rhombohedral MoB2 by r2SCAN → superconducting energy gap 0.098 meV, London penetration length 37 nm, SC coherence length (ξ) 1000 nm, renormalized Sommerfeld coefficient γ0(1 + λep) 3.0 mJ/(K² mol of formula units), N(EF) for both spins 0.30 per eV per atom, ħΩ_p 6.3 eV [experiment: MoB2 (phase not stated): Sommerfeld coefficient = 3.39 mJ/(mol K²)]
La2RuPt3As4 [P-4m2, tetragonal] by r2SCAN → energy above the hull (EAH) 101 meV per atom, cohesive energy (E_coh) 5.23 eV/atom, total density of states (TDOS) at EF 0.27 per eV per atom, band value of the electronic specific heat coefficient 6.3 mJ/(mol K²), mass per unit volume 10.8 g/cc, formation enthalpy with spin-orbit coupling -0.946 eV/atom
Sc14MgZr [Amm2, orthorhombic] by r2SCAN → energy above the hull (EAH) 67 meV per atom, cohesive energy (E_coh) 3.93 eV/atom, total density of states (TDOS) at EF 0.89 per eV per atom, band value of the electronic specific heat coefficient 33.6 mJ/(mol K²), mass per unit volume 3.14 g/cc
Y2Cu2Sn [Cmmm] by r2SCAN → energy above the hull (EAH) 42 meV per atom, cohesive energy (E_coh) 4.36 eV/atom, total density of states (TDOS) at EF 0.71 per eV per atom, band value of the electronic specific heat coefficient 8.40 mJ/(mol K²), mass per unit volume 6.63 g/cc, formation enthalpy with spin-orbit coupling -0.506 eV/atom